Formula	Space group	Theory	Result
La₂Rh₄GeSb₃	P4̄m2, #115	r2SCAN	orbital-resolved DOS at E_F for La 5d (eV⁻¹ per La atom) 0.63; orbital-resolved DOS at E_F for La 4f (eV⁻¹ per La atom) 0.084; orbital-resolved DOS at E_F for Rh 4d (eV⁻¹ per Rh atom) 0.50; orbital-resolved DOS at E_F for Ge 4s (eV⁻¹ per Ge atom) 0.034; orbital-resolved DOS at E_F for Ge 4p (eV⁻¹ per Ge atom) 0.31; orbital-resolved DOS at E_F for Sb 5s (eV⁻¹ per Sb atom) 0.018
Ca₂Co	I4/mmm, #139	r2SCAN	orbital-resolved DOS at E_F for Ca 3d (eV⁻¹ per Ca atom) 0.55; orbital-resolved DOS at E_F for Co 3d (eV⁻¹ per Co atom) 0.49
CePdZn	P6̄2m, #189	r2SCAN	orbital-resolved DOS at E_F for Ce 5d (eV⁻¹ per Ce atom) 0.96; orbital-resolved DOS at E_F for Ce 4f (eV⁻¹ per Ce atom) 1.29; orbital-resolved DOS at E_F for Pd 4d (eV⁻¹ per Pd atom) 0.11; orbital-resolved DOS at E_F for Zn 3d (eV⁻¹ per Zn atom) 0.008
Cu₃In	I4/mmm, #139	r2SCAN	orbital-resolved DOS at E_F for Cu 3d (eV⁻¹ per Cu atom) 0.082; orbital-resolved DOS at E_F for In 5s (eV⁻¹ per In atom) 0.079; orbital-resolved DOS at E_F for In 5p (eV⁻¹ per In atom) 0.44
BaHfCuAs₃	Cmcm, #63	r2SCAN	orbital-resolved DOS at E_F for Ba 5d (eV⁻¹ per Ba atom) 0.072; orbital-resolved DOS at E_F for Hf 5d (eV⁻¹ per Hf atom) 0.13; orbital-resolved DOS at E_F for Cu 3d (eV⁻¹ per Cu atom) 0.11; orbital-resolved DOS at E_F for As 4s (eV⁻¹ per As atom) 0.003; orbital-resolved DOS at E_F for As 4p (eV⁻¹ per As atom) 0.23
SrZnSi	P6₃/mmc, #194	r2SCAN	orbital-resolved DOS at E_F for Sr 4d (eV⁻¹ per Sr atom) 0.28; orbital-resolved DOS at E_F for Zn 3d (eV⁻¹ per Zn atom) 0.005; orbital-resolved DOS at E_F for Si 3p (eV⁻¹ per Si atom) 0.13
Y₃Mg₃RhAu₂	P6̄2m, #189	r2SCAN	orbital-resolved DOS at E_F for Y 4d (eV⁻¹ per Y atom) 1.53; orbital-resolved DOS at E_F for Rh 4d (eV⁻¹ per Rh atom) 0.48; orbital-resolved DOS at E_F for Au 5d (eV⁻¹ per Au atom) 0.071
SnNb₂F₁₁	Ibam, #72	r2SCAN	orbital-resolved DOS at E_F for Sn 5s (eV⁻¹ per Sn atom) 0.005; orbital-resolved DOS at E_F for Sn 5p (eV⁻¹ per Sn atom) 0.017; orbital-resolved DOS at E_F for Nb 4d (eV⁻¹ per Nb atom) 0.53; orbital-resolved DOS at E_F for F 2p (eV⁻¹ per F atom) 0.028
HoMo3B7	Pnma	r2SCAN	orbital-resolved DOS at E_F for Ho 5d (eV⁻¹ per Ho atom) 0.18; orbital-resolved DOS at E_F for Mo 4d (eV⁻¹ per Mo atom) 0.57; orbital-resolved DOS at E_F for B 2p (eV⁻¹ per B atom) 0.085
ZnP	P1̄, #2	r2SCAN	orbital-resolved DOS at E_F for Zn 3d (eV⁻¹ per Zn atom) 0.001; orbital-resolved DOS at E_F for P 3p (eV⁻¹ per P atom) 0.017
PdPt7Ge2Bi2	I4/mmm	r2SCAN	orbital-resolved DOS at E_F for Pd 4d (eV⁻¹ per Pd atom) 0.72; orbital-resolved DOS at E_F for Pt 5d (eV⁻¹ per Pt atom) 0.42; orbital-resolved DOS at E_F for Ge 4s (eV⁻¹ per Ge atom) 0.045; orbital-resolved DOS at E_F for Ge 4p (eV⁻¹ per Ge atom) 0.26; orbital-resolved DOS at E_F for Bi 6s (eV⁻¹ per Bi atom) 0.057; orbital-resolved DOS at E_F for Bi 6p (eV⁻¹ per Bi atom) 0.46
TiCuAuAl	F4̄3m, #216	r2SCAN	orbital-resolved DOS at E_F for Ti 3d (eV⁻¹ per Ti atom) 1.19; orbital-resolved DOS at E_F for Cu 3d (eV⁻¹ per Cu atom) 0.054; orbital-resolved DOS at E_F for Au 5d (eV⁻¹ per Au atom) 0.13; orbital-resolved DOS at E_F for Al 3p (eV⁻¹ per Al atom) 0.20
Ag₁₃Ga₂	P1̄, #2	r2SCAN	orbital-resolved DOS at E_F for Ag 4d (eV⁻¹ per Ag atom) 0.044; orbital-resolved DOS at E_F for Ga 4s (eV⁻¹ per Ga atom) 0.099; orbital-resolved DOS at E_F for Ga 4p (eV⁻¹ per Ga atom) 0.54
Hf3PtAu2Zn3	P-62m	r2SCAN	orbital-resolved DOS at E_F for Hf 5d (eV⁻¹ per Hf atom) 1.09; orbital-resolved DOS at E_F for Pt 5d (eV⁻¹ per Pt atom) 0.19; orbital-resolved DOS at E_F for Au 5d (eV⁻¹ per Au atom) 0.093; orbital-resolved DOS at E_F for Zn 3d (eV⁻¹ per Zn atom) 0.012
Sr₃RhGe₃	Cmcm, #63	r2SCAN	orbital-resolved DOS at E_F for Sr 4d (eV⁻¹ per Sr atom) 0.33; orbital-resolved DOS at E_F for Rh 4d (eV⁻¹ per Rh atom) 0.92; orbital-resolved DOS at E_F for Ge 4s (eV⁻¹ per Ge atom) 0.022; orbital-resolved DOS at E_F for Ge 4p (eV⁻¹ per Ge atom) 0.53
La₂Ni₃P	Fmmm, #69	r2SCAN	orbital-resolved DOS at E_F for La 5d (eV⁻¹ per La atom) 0.54; orbital-resolved DOS at E_F for La 4f (eV⁻¹ per La atom) 0.052; orbital-resolved DOS at E_F for Ni 3d (eV⁻¹ per Ni atom) 0.53; orbital-resolved DOS at E_F for P 3p (eV⁻¹ per P atom) 0.28
Nb2Mn3Pt	P63/mmc	r2SCAN	orbital-resolved DOS at E_F for Nb 4d (eV⁻¹ per Nb atom) 0.98; orbital-resolved DOS at E_F for Mn 3d (eV⁻¹ per Mn atom) 0.43; orbital-resolved DOS at E_F for Pt 5d (eV⁻¹ per Pt atom) 0.30
BaLaCo4P4	P4/mmm	r2SCAN	orbital-resolved DOS at E_F for Ba 5d (eV⁻¹ per Ba atom) 0.29; orbital-resolved DOS at E_F for La 5d (eV⁻¹ per La atom) 0.47; orbital-resolved DOS at E_F for La 4f (eV⁻¹ per La atom) 0.094; orbital-resolved DOS at E_F for Co 3d (eV⁻¹ per Co atom) 0.57; orbital-resolved DOS at E_F for P 3p (eV⁻¹ per P atom) 0.27
La₄PtN₂	Cmcm, #63	r2SCAN	orbital-resolved DOS at E_F for La 5d (eV⁻¹ per La atom) 0.82; orbital-resolved DOS at E_F for La 4f (eV⁻¹ per La atom) 0.083; orbital-resolved DOS at E_F for Pt 5d (eV⁻¹ per Pt atom) 0.15; orbital-resolved DOS at E_F for N 2p (eV⁻¹ per N atom) 0.13
Mg₄Rh₃	I4/mmm, #139	r2SCAN	orbital-resolved DOS at E_F for Rh 4d (eV⁻¹ per Rh atom) 0.55
La3Rh7B2	I4/mmm	r2SCAN	orbital-resolved DOS at E_F for La 5d (eV⁻¹ per La atom) 0.27; orbital-resolved DOS at E_F for La 4f (eV⁻¹ per La atom) 0.036; orbital-resolved DOS at E_F for Rh 4d (eV⁻¹ per Rh atom) 0.89; orbital-resolved DOS at E_F for B 2p (eV⁻¹ per B atom) 0.15
La₂NbIr₄Si₃	P4̄m2, #115	r2SCAN	orbital-resolved DOS at E_F for La 5d (eV⁻¹ per La atom) 0.81; orbital-resolved DOS at E_F for La 4f (eV⁻¹ per La atom) 0.11; orbital-resolved DOS at E_F for Nb 4d (eV⁻¹ per Nb atom) 1.85; orbital-resolved DOS at E_F for Ir 5d (eV⁻¹ per Ir atom) 0.37; orbital-resolved DOS at E_F for Si 3p (eV⁻¹ per Si atom) 0.30
Zr₂Ru₆B	Fm3̄m, #225	r2SCAN	orbital-resolved DOS at E_F for Zr 4d (eV⁻¹ per Zr atom) 0.58; orbital-resolved DOS at E_F for Ru 4d (eV⁻¹ per Ru atom) 1.07; orbital-resolved DOS at E_F for B 2p (eV⁻¹ per B atom) 0.26
Ba₃MgAg₃	C2/m, #12	r2SCAN	orbital-resolved DOS at E_F for Ba 5d (eV⁻¹ per Ba atom) 0.94; orbital-resolved DOS at E_F for Ag 4d (eV⁻¹ per Ag atom) 0.026